With MS-PBEl, we obtain for GaAl3Ru4V4Nb4 (P-43m, cubic) (remark: another spin order may be lower) a magnetic moment of 11.92 μB per formula unit.

Calculations on MgGa2 (Imma) with DFT-PBEsol yield a total spin moment of 0.00 μB per formula unit.

Calculations on Au6La2Sb3 (R-3m, rhombohedral) with DFT-r2SCAN yield a total magnetic moment of 0.00 μB/formula unit.

With DFT-r2SCAN, we obtain for AlSr2S3 (Pc, monoclinic) a magnetic moment of 0.00 μB per formula unit.

With DFT-r2SCAN, we obtain for BaI2 (P-62m) a magnetic moment per formula unit of 0.00 μB.

With DFT-PBEsol, we obtain for VCo8 (I4/mmm) (remark: doubtful) a total magnetic moment of 9.50 μB per formula unit.

With DFT-PBE, we obtain for Ru2CsS2 (I4/mmm, tetragonal) a magnetic moment per formula unit of 0.00 μB.

Calculations on Mn4YLa3Si4 (P4mm, tetragonal) with DFT-r2SCAN yield a net magnetic moment of 0.00 μB per formula unit.